First-principles data

Compound & Space group & Method & Result \\
\hline
Zr2MoIr & Fm-3m & r2SCAN & hull distance 32 meV atom⁻¹; atomization energy per atom 6.58 eV per atom; DOS at EF 0.84 per eV per atom; bare electronic specific heat coefficient γ 7.96 mJ/(mol K²); volumetric mass density 10.92 g cm⁻³; heat of formation with spin-orbit effects included -0.553 eV per atom \\
Ba₃NbP₄ & Pnma, orthorhombic & r2SCAN+rVV10 & hull distance 59 meV atom⁻¹; atomization energy per atom 4.61 eV per atom; DOS at EF 0.12 per eV per atom; bare electronic specific heat coefficient γ 2.32 mJ/(mol K²); volumetric mass density 4.53 g cm⁻³ \\